Computed values

TPSS gives La₄B₂O₄N (space group Cm) (remark: doubtful: it includes the strain energy of another functional's geometry) an E_mix (ref. La₄B₂N₅ and La₄B₂O₅, both C2/m) of -41.61 meV atom⁻¹.